Calculated properties

Within DFT-r2SCAN, Ga2S3 [Imm2] is found to have an average on-site force constant of Ga of 184 N/m and an average on-site force constant of S of 154 N/m. BaMg2Ni [Cmcm] was studied in DFT-r2SCAN, where its C$_{44}$ equals 19.2 GPa, its C$_{55}$ equals 26.3 GPa and its C$_{66}$ equals 19.7 GPa. Within DFT-PBEsol, VAg$_3$ [Pm$\bar{3}$m, No. 221] is found to have a DOS near E$_F$ (about ±0.2 eV) of 0.707 states/eV per atom, a mean Fermi velocity ⟨v$_F$⟩ of 3.557 10⁵ m/s, a spin polarisation of the electronic states near the Fermi level of 30.94 % and a largest on-site spin moment of 2.467 μB. Within DFT-r2SCAN, Na$_2$Li$_2$B$_2$O$_5$ [Cmcm, No. 63] (at 300 K) is found to have a lattice heat conductivity of 2.7 W/(m·K), a lattice contribution to thermal conductivity in the isotopically pure limit of 2.8 W/(m·K) and a volumetric heat capacity at constant volume of 2.74 MJ/(m³ K). Ru 3d in RuAl$_6$ [Cmcm, No. 63] (reference: ruthenium, in space group 194) was studied in DFT-r2SCAN, where its electron binding energy with the Fermi level taken as zero equals 279.90 eV, its core-level shift equals -0.10 eV, its initial-state contribution to the binding energy shift equals -0.46 eV and its final-state part of the XPS binding energy shift equals 0.36 eV. FeSeS [P2$_1$/c, No. 14] was studied in DFT-r2SCAN, where its r.m.s. amplitude of vibration of sulfur parallel to the a axis at 298 K equals 0.060 Å, its b-axis RMS displacement of S at 298 K equals 0.057 Å and its u$_{rms}$,∥c(S, 298 K) equals 0.060 Å. ferruccite (NaBF$_4$) was studied in DFT-r2SCAN, where its formation energy equals -3.18 eV per atom. Measurements on it find a formation enthalpy of -1844.7 kJ/mol, or -3.1865 eV/atom (298 K). Na$_6$Sr$_3$P$_4$S$_{16}$ [R3m, No. 160] was studied in DFT-r2SCAN, where its average electron effective mass equals 1.60 m_e. MgV$_2$O$_5$ [Cmcm, No. 63] was studied in r²SCAN+U, where its magnetization M equals 0.00 Bohr magnetons per atom. Within DFT-r2SCAN, Ca3Ni2Zn9 [Immm] is found to have an elastic shear modulus of 28.2 GPa, a Young's modulus of 74.2 GPa, a transverse contraction ratio of 0.32, a ρ of 5.67 g cm⁻³, a bulk modulus of elasticity of 65.7 GPa and a Ranganathan–Ostoja-Starzewski anisotropy index of 1.1. Zr$_6$MoIn [R$\bar{3}$, No. 148] was studied in DFT-r2SCAN, where its zirconium 4d density of states at the Fermi energy per eV per zirconium atom equals 0.98, its molybdenum 4d density of states at the Fermi energy per eV per molybdenum atom equals 0.79, its indium 5s density of states at the Fermi energy per eV per indium atom equals 0.028 and its indium 5p density of states at the Fermi energy per eV per indium atom equals 0.22. W$_3$Te$_2$S$_4$ [Fmm2, No. 42] was studied in DD-r²SCANH with spin-orbit coupling, where its DD-r2SCANH minimum direct gap minus fundamental gap equals 0.45 eV.